We ran r²SCAN+rVV10 on BaSrMgAs<sub>2</sub> (Cmc2<sub>1</sub>, orthorhombic) and found that its hull distance is 0.0 meV per atom, its cohesive energy is 3.72 eV/atom and its crystal density is 4.40 g/cm³. When ZnScO<sub>2</sub> (P3m1, trigonal) is calculated with PET-MAD, harmonic, on a structure that the potential relaxed and DFT didn't, the lowest Γ-point optical phonon frequency from a machine-learned potential (negative if imaginary) is -34 cm⁻¹, the highest Γ-point phonon frequency without LO-TO splitting (machine-learning potential) is 690 cm⁻¹, the lowest phonon frequency at cell-doubling wavevectors from a machine-learning potential (negative if imaginary) is -34 cm⁻¹, the largest imaginary phonon frequency from a machine-learning potential (given as negative, 0 if none) is -34 cm⁻¹ and the upper limit of the phonon spectrum predicted by an ML potential is 690 cm⁻¹. We ran r²SCAN on ordered Cd<sub>0.25</sub>Zn<sub>0.75</sub>O (Pmn2<sub>1</sub>, orthorhombic) (remark: without LO-TO splitting) and found that its maximum zone-center phonon frequency (no LO-TO splitting) is 546 cm⁻¹. We ran r²SCAN+rVV10 with HSE06 band edges on a sulfur monovacancy in ordered W<sub>0.5</sub>Mo<sub>0.5</sub>S<sub>2</sub> (P-3m1, trigonal) (site 2d at 1/3 2/3 0.44) and found that its (-/0) acceptor level above the valence band is 0.91 eV, its (-/0) acceptor level below the conduction band is 0.44 eV, its (2-/-) double acceptor level above the valence band is 1.07 eV and its (2-/-) double acceptor level below the conduction band is 0.28 eV.